Simulation summary

Crystal, Symmetry, Functional, Remark, Result
Nb3S5Se, R3, GFN1-xTB (tight binding), doubtful: it relaxed to a cell whose proportions differ from the given one's by over 8%, "conventional cell volume (hexagonal axes, Z = 3) 433.4 Å³"
CuLu2S4, Fd-3m, r²SCAN, -, volume of the conventional unit cell 1217 Å³; number of formula units Z 8; volume per atom 21.73 Å³
Li10Ti3Si2O15, Cc, r²SCAN, -, unit cell volume (Z = 4) 1262 Å³
La6Sb3Se2Te, C2/m, r²SCAN+rVV10, -, volume of the unit cell (Z = 2) 777.1 Å³
Co2NiW, I4/mmm, HSE06, -, unit cell volume 90.12 Å³; number of atoms in the cell 8
AsCu3, Pm-3m, LDA+SOC, -, volume of the unit cell 48.39 Å³; number of formula units Z 1
B33 NiZr, Cmcm, r²SCAN-L, -, unit cell volume 133.9 Å³; number of atoms in the cell 8; volume per atom 16.74 Å³
FeMgO2, R-3m, PBEsol, -, "conventional cell volume (hexagonal axes, Z = 3) 112.8 Å³"